Calculated properties

When a neutral vacancy on the Ga sublattice (v_Ga) in monoclinic GaVO4 (gallium orthovanadate) [C2/m] (Ga-rich regime) is calculated with r²SCAN, the formation energy before relaxation is 10.88 eV and the net magnetic moment change Δμ is 1 μB.
We ran r²SCAN+rVV10 on a neutral vacancy on the As sublattice (V_As) in chalcopyrite GaSb0.5As0.5 (As-rich regime) and found that its formation energy before relaxation is 3.96 eV.